## tetragonal AmOCl in P4/nmm, tetragonal
r2SCAN results
net magnetic moment: 6.0 μB/formula unit

## cubic MnCrGa2 in Fm-3m, cubic
PBEsol results
remark: another spin order may be lower
net magnetic moment: 4.19 μB/formula unit

## Co7Pt in Fm-3m
r2SCAN results
net magnetic moment: 13.81 μB per formula unit

## BaBe2N2 in I4/mcm
PBE results
total magnetic moment: 0.00 μB/formula unit

## tetragonal NaYCo2O4 in P4/mmm, tetragonal
r2SCAN results
magnetic moment: 0.00 μB per formula unit

## tetragonal Li2Ga3AlAs2Te4 in P-4m2, tetragonal
r²SCAN+rVV10 results
net magnetic moment: 0.00 μB per formula unit

## monoclinic BaPbCr2O5 in P2_1/m, monoclinic
r²SCAN+U results
total magnetic moment: 0.00 μB/formula unit

## orthorhombic GdRu2SiC in Cmcm, orthorhombic
PBE results
magnetic moment per formula unit: 0.00 μB

## Rb3ReO5 in P-421m
r²SCAN0 results
magnetic moment: 0.00 μB/formula unit

## monoclinic Cu2HgSiTeS3 in Cm, monoclinic
r2SCAN results
net moment per formula unit: 0.00 μB

## trigonal Nb2W3Co4 in P-3m1, trigonal
PBEsol+SOC results
remark: another spin order may be lower
magnetic moment: 7.23 μB/formula unit

## cubic HfFe4Pd in F-43m, cubic
PBEsol+SOC results
M_tot per f.u.: 8.44 Bohr magnetons

## RhCu8 in I4/mmm
r2SCAN results
magnetic moment per formula unit: 0.00 μB

## monoclinic NaCuNiF6 in P2_1, monoclinic
r²SCAN+U results
net magnetic moment: 0.00 μB per formula unit

## hexagonal Sc6CoBi2 in P-62m, hexagonal
PBEsol results
total magnetic moment per formula unit: 0.00 μB

## 1T-VSe2
PBE+U results
magnetic moment: 1.21 μB per formula unit

## orthorhombic FeNi5 in Cmmm, orthorhombic
PBEsol results
net magnetic moment: 5.77 μB/formula unit

## TlCrO2 in R-3m
PBEsol results
net moment: 2.6 μB/formula unit

## L10 NiPt in P4/mmm, tetragonal
PBE results
total spin moment: 1.09 μB/formula unit

## tetragonal La2NiTiO6 in P4/mmm, tetragonal
LDA results
remark: another spin order may be lower
total spin moment: 0.53 μB per formula unit

## Ti3SnC2 MAX phase in P63/mmc
r2SCAN results
net magnetic moment: 0.00 μB per formula unit

## orthorhombic Sc2TaCo3 in Cmmm, orthorhombic
r2SCAN results
total magnetic moment: 2.16 μB/formula unit

## MnIr3 in Pm-3m
PBE results
total magnetic moment per formula unit: 2.1 μB

## trigonal EuMgMo2N4 in P-3m1, trigonal
r2SCAN results
remark: the magnetic order is undecided
net moment per formula unit: 7.01 μB